DFT results

r²SCAN run on Ba2Cu3Si [P6/mmm] finished: net moment = 0.00 μB/atom
PET-MAD-S 1.6+D3(BJ) (machine-learned potential) run on β-Li3N, uniaxial strain ∥ [1-100]: +3%, transverse dimensions constant finished: energy relative to the unstrained cell = 2.890 meV/atom, uniaxial stress, positive in tension = 3.640 GPa
PBE+U run on Co2O3 [C2/m] finished: net moment = 0.49 μB/atom
r²SCAN run on HfN [P6_3/mmc] finished: energy of formation = -1.77 eV/atom; vs experiment: HfN (B1, Fm-3m): formation enthalpy = -88.2 kcal/mol (298 K)
r2SCAN+rVV10 run on AgHgAuS2 [C2/c] finished: theoretical least direct gap = 1.11 eV
PET-OMat-S (machine-learned potential) run on Al3NSb2 [I-4m2] finished: energy of formation = -0.12 eV/atom
r2SCAN+rVV10 run on irarsite (IrAsS) [P2_13] finished: density = 10.22 g/cm³, energy above competing phases = 6 meV/atom, cohesive energy = 5.29 eV/atom; vs experiment: IrAsS (pyrite type, Pa-3): density = 10.23 g/cm³ (298 K, X-ray density)
HSE run on CuNbCl6 [P1] finished: theoretical band gap = 1.84 eV